{"formula": "MnZn2Ga", "sg": "I4/mmm", "xc": "r2SCAN", "ΔE_hull [meV/atom]": 42, "cohesive energy [eV atom⁻¹]": 2.34, "N(EF) [per eV per atom]": 0.41, "γ_bare [mJ/(mol K²)]": 3.84, "theoretical density [g/cm³]": 7.40}
{"formula": "NbV2W", "sg": "Fm-3m", "xc": "r2SCAN", "ΔE_hull [meV/atom]": 80, "cohesive energy [eV atom⁻¹]": 5.94, "N(EF) [per eV per atom]": 1.26, "γ_bare [mJ/(mol K²)]": 11.92, "theoretical density [g/cm³]": 10.48, "formation energy with SOC [eV atom⁻¹]": -0.002}
{"formula": "Co2Rh", "sg": "C2/m", "xc": "r2SCAN", "ΔE_hull [meV/atom]": 10, "cohesive energy [eV atom⁻¹]": 4.98, "N(EF) [per eV per atom]": 0.78, "γ_bare [mJ/(mol K²)]": 5.55, "theoretical density [g/cm³]": 10.13}
{"formula": "BaRh", "sg": "P63/mmc", "xc": "r2SCAN+rVV10", "ΔE_hull [meV/atom]": 11, "cohesive energy [eV atom⁻¹]": 4.20, "N(EF) [per eV per atom]": 1.10, "γ_bare [mJ/(mol K²)]": 5.16, "theoretical density [g/cm³]": 5.66}
{"formula": "CaY2Ni9", "sg": "R3m", "xc": "r2SCAN", "ΔE_hull [meV/atom]": 6, "cohesive energy [eV atom⁻¹]": 4.63, "N(EF) [per eV per atom]": 0.71, "γ_bare [mJ/(mol K²)]": 20.0, "theoretical density [g/cm³]": 7.33}
{"formula": "Y3Co8Ni", "sg": "R-3m", "xc": "r2SCAN", "ΔE_hull [meV/atom]": 51, "cohesive energy [eV atom⁻¹]": 4.67, "N(EF) [per eV per atom]": 0.83, "γ_bare [mJ/(mol K²)]": 23.4, "theoretical density [g/cm³]": 7.50}
{"formula": "Pt2RhAl", "sg": "Cmmm", "xc": "r2SCAN", "ΔE_hull [meV/atom]": 74, "cohesive energy [eV atom⁻¹]": 5.71, "N(EF) [per eV per atom]": 0.65, "γ_bare [mJ/(mol K²)]": 6.16, "theoretical density [g/cm³]": 15.01, "formation energy with SOC [eV atom⁻¹]": -0.596}
{"formula": "PtZn7", "sg": "Fm-3m", "xc": "r2SCAN", "ΔE_hull [meV/atom]": 69, "cohesive energy [eV atom⁻¹]": 2.18, "N(EF) [per eV per atom]": 0.21, "γ_bare [mJ/(mol K²)]": 4.00, "theoretical density [g/cm³]": 9.69, "formation energy with SOC [eV atom⁻¹]": -0.171}
{"formula": "Fe5Al4", "sg": "I4/mmm", "xc": "r2SCAN", "ΔE_hull [meV/atom]": 71, "cohesive energy [eV atom⁻¹]": 4.36, "N(EF) [per eV per atom]": 0.49, "γ_bare [mJ/(mol K²)]": 10.35, "theoretical density [g/cm³]": 5.53}
{"formula": "Zr3Ni8Pt", "sg": "R3m", "xc": "r2SCAN", "ΔE_hull [meV/atom]": 29, "cohesive energy [eV atom⁻¹]": 5.50, "N(EF) [per eV per atom]": 0.67, "γ_bare [mJ/(mol K²)]": 19.0, "theoretical density [g/cm³]": 9.81, "formation energy with SOC [eV atom⁻¹]": -0.499}
{"formula": "NiV2S4", "sg": "C2/m", "xc": "r2SCAN", "ΔE_hull [meV/atom]": 10, "cohesive energy [eV atom⁻¹]": 4.71, "N(EF) [per eV per atom]": 0.22, "γ_bare [mJ/(mol K²)]": 3.57, "theoretical density [g/cm³]": 4.26}
{"formula": "Y3Cu2Zn", "sg": "P4/mmm", "xc": "r2SCAN", "ΔE_hull [meV/atom]": 13, "cohesive energy [eV atom⁻¹]": 3.88, "N(EF) [per eV per atom]": 0.60, "γ_bare [mJ/(mol K²)]": 8.40, "theoretical density [g/cm³]": 5.95}
{"formula": "Ni4Pd5Cu", "sg": "P4/mmm", "xc": "r2SCAN", "ΔE_hull [meV/atom]": 45, "cohesive energy [eV atom⁻¹]": 4.29, "N(EF) [per eV per atom]": 1.12, "γ_bare [mJ/(mol K²)]": 26.5, "theoretical density [g/cm³]": 10.61}
{"formula": "TiTa5Mo6", "sg": "Immm", "xc": "r2SCAN", "ΔE_hull [meV/atom]": 22, "cohesive energy [eV atom⁻¹]": 6.69, "N(EF) [per eV per atom]": 0.88, "γ_bare [mJ/(mol K²)]": 25.0, "theoretical density [g/cm³]": 12.82, "formation energy with SOC [eV atom⁻¹]": -0.170}
{"formula": "MoNi2Pd5", "sg": "Pbam", "xc": "r2SCAN", "ΔE_hull [meV/atom]": 72, "cohesive energy [eV atom⁻¹]": 4.43, "N(EF) [per eV per atom]": 0.76, "γ_bare [mJ/(mol K²)]": 14.24, "theoretical density [g/cm³]": 11.16}
{"formula": "Fe3Al2Si4", "sg": "Cmcm", "xc": "r2SCAN", "ΔE_hull [meV/atom]": 26, "cohesive energy [eV atom⁻¹]": 4.68, "N(EF) [per eV per atom]": 0.17, "γ_bare [mJ/(mol K²)]": 3.51, "theoretical density [g/cm³]": 5.06}
{"formula": "Y2CuGa", "sg": "Fm-3m", "xc": "r2SCAN", "ΔE_hull [meV/atom]": 44, "cohesive energy [eV atom⁻¹]": 4.20, "N(EF) [per eV per atom]": 0.57, "γ_bare [mJ/(mol K²)]": 5.36, "theoretical density [g/cm³]": 5.88}
{"formula": "SrNiRuB2", "sg": "I-4m2", "xc": "r2SCAN", "ΔE_hull [meV/atom]": 0.0, "cohesive energy [eV atom⁻¹]": 5.45, "N(EF) [per eV per atom]": 0.12, "γ_bare [mJ/(mol K²)]": 1.45, "theoretical density [g/cm³]": 5.94}
{"formula": "Mg2Ir2Si", "sg": "P4/mbm", "xc": "r2SCAN", "ΔE_hull [meV/atom]": 39, "cohesive energy [eV atom⁻¹]": 5.07, "N(EF) [per eV per atom]": 0.44, "γ_bare [mJ/(mol K²)]": 5.15, "theoretical density [g/cm³]": 9.44, "formation energy with SOC [eV atom⁻¹]": -0.573}
{"formula": "CoPd", "sg": "Cmcm", "xc": "r2SCAN", "ΔE_hull [meV/atom]": 50, "cohesive energy [eV atom⁻¹]": 4.38, "N(EF) [per eV per atom]": 0.59, "γ_bare [mJ/(mol K²)]": 2.78, "theoretical density [g/cm³]": 10.46}
{"formula": "Ca2NiPt4Sn3", "sg": "P-4m2", "xc": "r2SCAN", "ΔE_hull [meV/atom]": 97, "cohesive energy [eV atom⁻¹]": 4.82, "N(EF) [per eV per atom]": 0.45, "γ_bare [mJ/(mol K²)]": 10.5, "theoretical density [g/cm³]": 10.38, "formation energy with SOC [eV atom⁻¹]": -0.664}
{"formula": "Y6Bi3Sb2Se", "sg": "C2/m", "xc": "r2SCAN+rVV10", "ΔE_hull [meV/atom]": 9, "cohesive energy [eV atom⁻¹]": 4.88, "N(EF) [per eV per atom]": 0.20, "γ_bare [mJ/(mol K²)]": 5.5, "theoretical density [g/cm³]": 6.99, "formation energy with SOC [eV atom⁻¹]": -1.369}
{"formula": "orthorhombic Cr3C2", "xc": "r2SCAN", "ΔE_hull [meV/atom]": 0.0, "cohesive energy [eV atom⁻¹]": 5.14, "N(EF) [per eV per atom]": 0.47, "γ_bare [mJ/(mol K²)]": 5.55, "theoretical density [g/cm³]": 6.71, "expt.": "cohesive energy 5.59 eV per atom (from measured formation heat and elemental cohesive energies), density 6.68 g/cm³ (288 to 298 K)"}
{"formula": "CrV2Te4", "sg": "Cm", "xc": "r2SCAN", "ΔE_hull [meV/atom]": 2, "cohesive energy [eV atom⁻¹]": 3.69, "N(EF) [per eV per atom]": 0.35, "γ_bare [mJ/(mol K²)]": 5.74, "theoretical density [g/cm³]": 6.35, "formation energy with SOC [eV atom⁻¹]": -0.550}